AlGaZnCu2Se5 (P1)
functional: r2SCAN
change of the mean refractive index with pressure: -10.84 10⁻³ per GPa
largest stress-optic coefficient: 30.59 per TPa
largest acousto-optic figure of merit for longitudinal sound: 27.70 10⁻¹⁵ s³/kg
largest Brillouin figure n⁷p²/ρv: 93.9 10⁻⁹ m² s/kg

ErCl3 (Pnnm)
functional: r2SCAN+rVV10
change of the mean refractive index with pressure: 29.63 10⁻³ per GPa
largest stress-optic coefficient: 8.40 per TPa
largest acousto-optic figure of merit for longitudinal sound: 23.81 10⁻¹⁵ s³/kg
largest Brillouin figure n⁷p²/ρv: 321 10⁻⁹ m² s/kg